Simulation summary

| Compound | Space group | Functional | Result |
|---|---|---|---|
| NbV2O6 | C2/m, monoclinic | r2SCAN+U | volume of the unit cell 885.6 Å³; number of atoms in the cell 72 |
| Fe13Co3 | P4/mmm | SevenNet-0 (machine-learned potential) | volume of the unit cell (Z = 1) 186.9 Å³ |
| CsCrI3 | Pnnm | r2SCAN+rVV10 | volume of the unit cell (20 atoms) 773.0 Å³ |
| Ba2LiInO4 | P4/mmm, tetragonal | SevenNet-0 (machine-learned potential) | volume of the unit cell (Z = 1) 149.4 Å³ |
| MoHfCN | P4/mmm, tetragonal | SevenNet-l3i5 (machine-learned potential) | volume of the unit cell (4 atoms) 45.52 Å³ |
| Rb2MgHgF6 | Fm-3m, cubic | r2SCAN meta-GGA | volume of the unit cell 628.0 Å³; number of formula units Z 4; volume per atom 15.70 Å³ |
| K6AsBi | P-6m2, hexagonal | WC | volume of the unit cell 322.2 Å³; number of atoms in the cell 8 |
| Ga3AlP2NAs | Pm, monoclinic | GFN1-xTB (tight binding) | volume of the unit cell (Z = 1) 159.7 Å³ |
| BaNH | I4mm, tetragonal | r2SCAN+rVV10 | volume of the unit cell 102.8 Å³; number of formula units Z 2 |
| InAlO3 | R3, rhombohedral | SevenNet-0 (machine-learned potential) | volume of the unit cell (hexagonal axes, 30 atoms) 335.9 Å³ |
| Na6AgAuO2 | P-6m2, hexagonal | HSE06 hybrid DFT | volume of the unit cell (10 atoms) 240.2 Å³; volume per atom 24.02 Å³ |
| Zr2Zn2Sn | C2/m, monoclinic | r2SCAN meta-GGA | volume of the unit cell 388.6 Å³; number of formula units Z 4 |